First-principles data

Rb2IBr (space group No. 166) was studied in r2SCAN+rVV10, where its energy above hull equals 6 meV/atom, its cohesive energy equals 2.99 eV/atom, its density equals 3.55 g/cm³ and its formation energy with spin-orbit coupling equals -1.833 eV/atom. the La-Au-Zn-Al compound La2Au3Zn4Al (space group No. 115) was studied in DFT (r2SCAN) (remark: metallic, and in good metals electrons carry most of the heat), where its bulk over shear modulus equals 4.13, its longitudinal sound speed equals 3.59 km/s, its transverse sound speed equals 1.53 km/s, its mean sound speed equals 1.73 km/s, its Debye temperature equals 189 K and its minimum lattice thermal conductivity equals 0.50 W/(m K). Within r2SCAN+rVV10 shifted to the HSE06 gap, the calcium bismuth fluoride CaBi2F12 (space group No. 2) is found to have a refractive index at long wavelengths of 1.56, an electronic permittivity of 2.44, a refractive index at 589 nm of 1.58, a birefringence at long wavelengths of 0.024, a birefringence at 589 nm of 0.027 and a Abbe number of 38. LaY2Ir2PtZn3 (space group No. 38) was studied in DFT (r2SCAN), where its interband ε2 (0.5 eV) equals 79, its interband ε2 (0.75 eV) equals 59, its interband ε2 (1 eV) equals 41, its interband ε2 (1.25 eV) equals 36, its interband ε2 (1.5 eV) equals 29 and its interband ε2 (2 eV) equals 19. Within r2SCAN+rVV10, rock-salt PbTe (space group No. 225) is found to have a bulk modulus of 45 GPa. Experiment gives PbTe (Fm-3m) a bulk modulus of 39.76 GPa (NaCl-type, 298 K, adiabatic). HfSiC2 (space group No. 26) ((001) biaxial strain, ε∥ = -3.6%, ε⊥ = 0) was studied in DFT (PBEsol), where its energy relative to the unstrained cell equals 53.89 meV/atom and its mean in-plane stress, positive in tension equals -20.63 GPa. C4H10Cl4O2W (space group No. 9) was studied in r2SCAN+rVV10, where its electron density of states mass equals 15 m_e, its effective density of conduction states at 300 K equals 1.4e+21 per cm³, its distance to the next conduction band of its spin equals 0.00 eV, its distance to the conduction bottom of the other spin equals 0.73 eV, its hole mass equals 47 m_e and its hole density of states mass equals 12 m_e. Cr_In in barium indium phosphide Ba3In2P4 (space group No. 15) (growth conditions most conducive to defect formation) was studied in r2SCAN+rVV10 with HSE06 band edges, where its formation energy with Fermi level at valence band top (charge +3) equals 0.58 eV, its formation energy with Fermi level at valence band top (charge +2) equals 0.23 eV, its formation energy with Fermi level at valence band top (charge +1) equals 0.16 eV, its formation energy with Fermi level at valence band top (charge 0) equals 0.83 eV, its formation energy with Fermi level at valence band top (charge -1) equals 1.79 eV and its formation energy with Fermi level at valence band top (charge -2) equals 3.10 eV. the rubidium plutonium bromide Rb3PuBr6 (space group No. 14) was studied in r2SCAN+U, where its energy above hull equals 14 meV/atom and its density equals 4.00 g/cm³. The (10-11) surface of Sc-Zn compound ScZn2 (space group No. 194) (a half layer of ScZn termination above Zn) was studied in DFT (r2SCAN), where its work function equals 3.72 eV. Within rev-vdW-DF2, the Ba-La-Co compound BaLa2Co (space group No. 160) is found to have a density of states within about 0.2 eV of the Fermi level of 0.988 states/eV per atom and a mean Fermi velocity of 2.819 10⁵ m/s. Within DFT (r2SCAN), the yttrium nickel boride Y4NiB14 (space group No. 128) is found to have a mean Bader charge (Y) of 1.78 e, a mean Bader charge (Ni) of -0.10 e and a mean Bader charge (B) of -0.50 e. N on O's site in Sr2ZnPdO5 (space group Cmc21) (site 4a at 0 0.27 0.03) was studied in DD-RSH-CAM, where its transition level above valence band (0/-1) equals 2.31 eV and its transition level below conduction band (0/-1) equals 0.63 eV. F-43m AlSb(110) on a Pca21 ZrO2(110) substrate was studied in r2SCAN+rVV10, where its work of separation equals 1.24 J/m², its shortest distance across equals 1.73 Å and its interface dipole equals 1.98 eV. Within DFT (r2SCAN), N_O (6-fold site) in KNaGdTaO5 (space group No. 129) (1/20 substitution) (remark: doubtful) is found to have a net spin moment of the cell of 28.9 μB and a largest spin moment on one atom of 6.744 μB. Rb2Ag2GeS4 (space group C2/c) was studied in r2SCAN+rVV10, where its elastic constant (C46) equals -0.2 GPa. The (001) surface of indium zirconium fluoride In2ZrF6 (space group No. 12) (In termination above 2 F, from the bulk band edges) was studied in r2SCAN+rVV10, where its surface electron affinity equals 2.68 eV. Within PBEsol+DMFT at 600 K with a fixed double counting, the Ni-Ga-Sn compound NiGaSn (space group No. 62) (double counting: fixed, bands: pbesol, kelvin: 600) is found to have a magnetic ions' share of the states at the poorer edge of the gap by DMFT, taken as 0 if there is no gap or a wide band sets it of 0.00 %. the titanium rhodium germanide Ti4Rh7Ge6 (space group No. 229) was studied in DFT (r2SCAN) (remark: metallic, and in good metals electrons carry most of the heat), where its bulk over shear modulus equals 2.18, its longitudinal sound speed equals 5.94 km/s, its transverse sound speed equals 3.17 km/s, its mean sound speed equals 3.54 km/s, its Debye temperature equals 428 K and its minimum lattice thermal conductivity equals 1.1 W/(m K). Within DFT (r2SCAN), the Te 3d core level of rock-salt BaTe (space group Fm-3m) (reference: NiTe2, in space group 164) is found to have a binding energy from the valence band top of 571.16 eV, a binding energy shift of -1.46 eV, an initial state part of the shift of -2.73 eV and a screening part of the shift of 1.27 eV. Within DFT (r2SCAN), InAlN2 (space group Pna21) is found to have a volume of 12.7 Å³ per atom. Within DFT (PBEsol), the Cu-Mn-Ga compound Cu2MnGa (space group No. 225) is found to have a net magnetic moment of 0.88 μB per atom. the Hf-Ag-Zn compound HfAgZn11 (space group No. 12) was studied in DFT (r2SCAN), where its shear modulus equals 57.9 GPa, its Young's modulus equals 148 GPa, its Poisson ratio equals 0.27, its density equals 8.65 g/cm³, its hydrostatic bulk modulus equals 108 GPa and its universal anisotropy index equals 0.26. Within DFT (r2SCAN), the rubidium lithium cadmium fluoride RbLi2Cd2F7 (space group No. 139) is found to have a volume of 14.1 Å³ per atom.